Computed values

Within HSE06, tetragonal perovskite lead titanate is found to have an assured m*_DOS,h (HSE06) of 0.94 m0.